Calculated properties

According to an estimate of Ce³⁺'s light (r2SCAN+U ΔSCF and a learned potential's force constants), La2Al4O9 (Pbam) has an estimated Ce³⁺ Stokes shift of 0.60 eV and a predicted full width at half maximum of each of the two Ce³⁺ emission sub-bands at room temperature of 346 meV.